Calculated properties

Within r2SCAN, triclinic RaPd(IO3)4 (#1) is found to have a field gradient Vzz (Ra) of 23.6 ×10²¹ V/m² and a field gradient's asymmetry (Ra) of 0.97.

Zn (0001) bonded to corundum-structured Ga2O3 (11−20) was studied in r²SCAN+rVV10 (remark: this method failed a lab check: a work of adhesion's change between two substrates), where its work of separation equals 0.61 J/m², its work of adhesion (at most twice the metal's surface energy) equals 0.61 J/m² and its contact angle equals 87 degrees.

triclinic C24H16Cu4N30 (#2) was studied in HSE06, where its sizes of the largest moments within atomic spheres (Cu) equals 0.70 μB.

Within r2SCAN, crystalline TiW on top of a-ZrO2, with 7 O/nm² at the interface (remark: a learned potential made the glass) is found to have a work function of the parted electrode of 5.260 eV and a unrelaxed work of separation of 3.670 J/m².

monoclinic Pd5Ge (#12) was studied in r2SCAN, where its elastic constant (C11) equals 249 GPa, its elastic constant (C12) equals 144 GPa, its elastic constant (C13) equals 129 GPa, its elastic constant (C22) equals 219 GPa, its elastic constant (C23) equals 152 GPa and its elastic constant (C33) equals 221 GPa.

ZrCuAg (P-6m2) was studied in r2SCAN, where its interband ε2 (0.5 eV) equals 36, its interband ε2 (0.75 eV) equals 31, its interband ε2 (1 eV) equals 31, its interband ε2 (1.25 eV) equals 27, its interband ε2 (1.5 eV) equals 39 and its interband ε2 (2 eV) equals 29.

Within WC, orthorhombic Cs2CaICl3 (#71) is found to have a volume of 40 Å³ per atom.

cubic CsNbN2 (#227) was studied in r2SCAN, where its mean electron mass equals 0.43 electron masses.

Within r2SCAN, monoclinic Ti4Ta4Mo3 (#12) is found to have an absorption of a small sphere in water (400 to 700 nm) of 12 μm²/μm³ and an absorption of a small sphere in water (700 to 1350 nm) of 4.1 μm²/μm³.

An atomically thin sheet of triclinic ReSeTe (#2) (2-layer stack) was studied in rVV10, where its cleavage energy equals 0.4 J/m².

Y3Pt4In4 (Immm) was studied in r2SCAN, where its interband ε2 (0.5 eV) equals 77, its interband ε2 (0.75 eV) equals 64, its interband ε2 (1 eV) equals 36, its interband ε2 (1.25 eV) equals 28, its interband ε2 (1.5 eV) equals 24 and its interband ε2 (2 eV) equals 13.

Within r²SCAN+rVV10, monoclinic MnTa2Se2S4 (#9) is found to have a sizes of spin moments (with spin-orbit coupling, Mn) of 2.98 μB and a sizes of spin moments (with spin-orbit coupling, Ta) of 0.27 μB.

SrRh6SiAs3 (P-6m2) was studied in r2SCAN, where its calculated band gap equals 0.0 eV.

glassy Si0.65Al0.21Zr0.14O0.74N0.77 was studied in r²SCAN+rVV10 (remark: a learned potential made the glass), where its harmonic heat capacity (100 K) equals 0.188 J/(g K), its harmonic heat capacity (150 K) equals 0.326 J/(g K), its harmonic heat capacity (200 K) equals 0.447 J/(g K), its harmonic heat capacity (250 K) equals 0.551 J/(g K), its harmonic heat capacity (300 K) equals 0.636 J/(g K) and its harmonic heat capacity (400 K) equals 0.762 J/(g K).

Within HSE06, monoclinic Sn3Te2Cl2 (#12) is found to have a calculated band gap of 0.4 eV.

CB electrons in tetragonal Sr4Bi2O (#107) was studied in r²SCAN + spin-orbit coupling (remark: The undoped crystal's own electrons and holes change the coefficient by 10 μV/K or more up to 10¹⁸ per cm³ at 900 K, and the second set's often at heavier doping and lower temperature too. Those values hang on the gap, and on giving electrons and holes the same relaxation time. r2SCAN usually makes a gap too narrow. HSE06 gives these bands a gap of 0.88 eV), where its highest power factor over relaxation time (with a coefficient of at least 100 microvolt per K, 300 K) equals 2.5 ×10¹⁰ W/(m K² s), its highest power factor over relaxation time (with a coefficient of at least 100 microvolt per K, 600 K) equals 8.2 ×10¹⁰ W/(m K² s) and its highest power factor over relaxation time (with a coefficient of at least 100 microvolt per K, 900 K) equals 24 ×10¹⁰ W/(m K² s).